DFT results

Q: What does DFT (r2SCAN) give for Y<sub>2</sub>Ni<sub>2</sub>Pt<sub>5</sub>Ga (space group P4/mbm)?
A: The spontaneous magnetization is 0.045 T and the spin polarization at the Fermi level is -22 %.

Task: estimate the DFT (r2SCAN) result for Ti<sub>2</sub>Pd<sub>2</sub>In (space group P4/mbm).
Answer: spontaneous magnetization 0.020 T and spin polarization at the Fermi level 19 %

Task: estimate the DFT (r2SCAN) result for Y<sub>3</sub>Mg<sub>2</sub>C (space group Cmmm).
Answer: spontaneous magnetization 0.12 T and spin polarization at the Fermi level -26 %

Task: estimate the DFT (r2SCAN) result for Sc<sub>6</sub>CSb<sub>2</sub> (space group Fm-3m).
Answer: spontaneous magnetization 0.26 T and spin polarization at the Fermi level -38 %

Q: What does DFT (r2SCAN) give for Ba<sub>2</sub>NiAsN (space group P4/mmm)?
A: The spontaneous magnetization is 0.012 T and the spin polarization at the Fermi level is 2 %.

Task: estimate the DFT (r2SCAN) result for Eu<sub>2</sub>(HPO<sub>3</sub>)<sub>3</sub> (space group P-1).
Answer: spontaneous magnetization 0.62 T

Q: What does DFT (r2SCAN) give for MnPaPu<sub>2</sub>O<sub>8</sub> (space group P-1)?
A: The spontaneous magnetization is 0.92 T.

Q: What does DFT (r2SCAN) give for UZrN<sub>2</sub> (space group R-3m)?
A: The spontaneous magnetization is 0.46 T and the spin polarization at the Fermi level is 11 %.